DFT results

r²SCAN+rVV10 gives monolayer ZrSe2 on Ru(10-11) an unrelaxed work of separation W_sep of 1.885 J m-2, a monolayer–substrate separation of 2.021 angstrom, a WF of the contact of 5.010 eV and a vacuum-level shift ΔE_vac upon sheet adsorption of 0.023 eV.